Calculated properties

tetragonal Hg₃SnSe₂Te₂ (P4/mmm, tetragonal) was studied in DFT (r2SCAN), where its unit cell volume (8 atoms) equals 215.2 Å³.

monoclinic Mg₅HgO₆ (C2/m, monoclinic) was studied in r2SCAN+D3(BJ), where its unit cell volume (Z = 2) equals 241.7 Å³.

Within DFT (PBEsol), tetragonal Hf₂ZrRuN₄ (P4mm, tetragonal) is found to have a unit cell volume (Z = 1) of 89.46 Å³ and a volume per atom of 11.18 Å³.

Within DFT (PBE), AlSbO4 (P21212) is found to have a unit cell volume (Z = 2) of 125.3 Å³ and a volume per atom of 10.44 Å³.

Within MS0, tetragonal Li₂PbGeSe₄ (I4̄2m, tetragonal) is found to have a unit cell volume (Z = 2) of 383.3 Å³.

Within r2SCAN+rVV10, Tl3Pb2NpTe6 (C2/m) is found to have a unit cell volume (24 atoms) of 831.4 Å³.

Within PET-OMAD-S (machine-learned potential), trigonal Pd₃Si₂ (P3̄m1, trigonal) is found to have a unit cell volume of 73.82 Å³, a number of formula units Z of 1 and a volume per atom of 14.76 Å³.

Within vdW-DF3-opt2, 1T''-niobium ditelluride is found to have a unit cell volume of 468.7 Å³ and a number of formula units Z of 6.